Computed values

AcGeF7 (P21/m)
functional: r²SCAN
mean atoms-in-molecules (AIM) charge on Ac: 2.56 e
mean atoms-in-molecules (AIM) charge on Ge: 2.84 e
mean atoms-in-molecules (AIM) charge on F: -0.77 e

PdBaS2 (Cmcm)
functional: HSE06+SOC
intrinsic σ/τ at 600 K: 8.2e-05 ×10¹⁸ per Ω m s
intrinsic σ/τ at 900 K: 0.0068 ×10¹⁸ per Ω m s

In4C4PH12ClF12 (F-43m)
functional: r²SCAN
volume: 11.1 Å³/atom

AuAgPdSn (Ama2)
functional: r²SCAN
E_f: -0.17 eV per atom

EuC2 (I4/mmm)
functional: r²SCAN
C_abs/V of a small sphere in water (400–700 nm): 17 μm²/μm³
C_abs/V of a small sphere in water (700–1350 nm): 21 μm²/μm³

Au5Pd5Ca2 (Pmmm)
functional: r²SCAN
E_f: -0.49 eV per atom

GaCaBaF7 (P2/c)
functional: r²SCAN
phonon cutoff frequency: 587 cm^-1
⟨ωph⟩: 259 cm^-1
Debye temperature θD from the average phonon frequency: 497 K
largest frequency gap in the phonon band structure: 40 cm^-1
zero-point energy: 48.1 meV/atom
constant-volume specific heat capacity at 298 K: 0.564 J g⁻¹ K⁻¹

calcite-type MnCO3, calculated at 600 K
functional: r²SCAN+U
a-axis phonon thermal conductivity κph: 3.4 W m-1 K-1
b-direction phonon thermal conductivity kph: 3.4 W m-1 K-1
c-axis lattice thermal conductivity: 3.2 W m-1 K-1